1. BiCd2Ag3O6 (space group C2/m, monoclinic), ε_biax = -2% in the (010) plane: mBEEF density of states within about 0.4 eV of the Fermi level 0.192 states/eV per atom, energy relative to the unstrained cell 8.593 meV/atom, mean in-plane stress, positive in tension -4.134 GPa